Simulation summary

Formula, Space group, Functional, Result
Al2Se5, I4/m, PBEsol, unit cell volume (14 atoms) 331.0 Å³; volume per atom 23.64 Å³
bazirite (BaZrSi3O9), -, r²SCAN+rVV10, unit cell volume 397.6 Å³; number of formula units Z 2